crystal, space group, system, theory, V/N [Å³ per atom]
Pd3Ni3Ag2AuSn6, #146, biaxially strained by -1% in the (10-10) plane, HSEsol, 17.3